crystal  space group  theory  result
CoCu₂Ni  #156  PBEsol  unit cell volume 43.44 Å³; number of formula units Z 1
GeSiCSn  #156  MACE-MPA-0 (machine-learned potential)  conventional cell volume 137.4 Å³; number of formula units Z 2; volume per atom 17.17 Å³
HfTiCrSi2  Cmmm  HSE06  unit cell volume 298.4 Å³; number of formula units Z 4; volume per atom 14.92 Å³
LaSn₂  #227  optB88-vdW  unit cell volume (Z = 8) 716.4 Å³; volume per atom 29.85 Å³
rock-salt KCl  Fm-3m  optB88-vdW  cell volume (Z = 4) 243.9 Å³
Mn₂Ti₃SnO₁₂  #113  r²SCAN+U  unit-cell volume (Z = 2) 371.9 Å³; volume per atom 10.33 Å³
RuCo₃Ni₂Cu₂  #2  r2SCAN  unit cell volume (8 atoms) 92.22 Å³
SnSi₃C  #12  PBE  cell volume 346.4 Å³; number of atoms in the cell 20; volume per atom 17.32 Å³
NaClF₆  #148  PBEsol  unit cell volume (hexagonal axes) 310.9 Å³; number of formula units Z 3
majindeite (Mg₂Mo₃O₈)  -  r²SCAN+rVV10  unit cell volume (Z = 2) 282.1 Å³; volume per atom 10.85 Å³
MnPt2Cu  P4/mmm  r2SCAN  cell volume V (Z = 1) 56.36 Å³
Ce₄Ni₁₅Al₅  #38  r2SCAN  conventional cell volume (48 atoms) 687.4 Å³; volume per atom 14.32 Å³
TlGaF₆  #148  vdW-DF-cx  cell volume V (hexagonal axes) 322.2 Å³; number of atoms in the cell 24; volume per atom 13.42 Å³
B2 MgY  #221  PET-MAD-S 1.6 (machine-learned potential)  unit cell volume (2 atoms) 55.52 Å³; volume per atom 27.76 Å³
Y₁₀CdAg  #139  r2SCAN  unit-cell volume 735.1 Å³; number of formula units Z 2
MoO₃  #129  SevenNet-0 (machine-learned potential)  conventional cell volume 118.6 Å³; number of formula units Z 2; volume per atom 14.83 Å³
Ga₃AlAs₃Sb  #160  GFN1-xTB (tight binding)  cell volume V (hexagonal axes) 590.0 Å³; number of atoms in the cell 24
Ti₃NbAu₂C₂  #156  r2SCAN  unit cell volume 113.0 Å³; number of atoms in the cell 8
AgMoPO4F2  P-1  r²SCAN+U  unit cell volume (72 atoms) 984.2 Å³; volume per atom 13.67 Å³
ordered LuI₂.₅Cl₀.₅  #5  r2SCAN  cell volume 1731 Å³; number of atoms in the cell 32
Li2LaRh  Cmcm  PBEsol  cell volume V 330.0 Å³; number of formula units Z 4; volume per atom 20.62 Å³
SnIn₂S₂Te₂  #160  rVV10  unit-cell volume (hexagonal axes) 590.1 Å³; number of atoms in the cell 21
Ta₆Mn₅Co  #71  r2SCAN  unit-cell volume 340.1 Å³; number of formula units Z 2
rhombohedral perovskite LaCuO₃  -  r2SCAN  cell volume V (hexagonal axes) 344.3 Å³; number of formula units Z 6